| formula | symmetry | functional | remark | result |
|---|---|---|---|---|
| monoclinic C₅H₈O₃ | #15 | r2SCAN+rVV10 | - | cell volume (Z = 4) 522.9 Å³ |
| orthorhombic zirconium platinum silicide (ZrPtSi₄) | #38 | PET-OMat-S (machine-learned potential) | doubtful: it relaxed to a cell whose proportions differ from the given one's by over 8% | unit cell volume 187.2 Å³; number of atoms in the cell 12 |
| ErAlB4 | Cmmm | DFT (r2SCAN) | - | unit-cell volume (24 atoms) 239.3 Å³ |
| cubic intermetallic ScCu₄Zn | #216 | hybrid DFT (HSE06) | - | unit-cell volume 336.4 Å³; number of atoms in the cell 24 |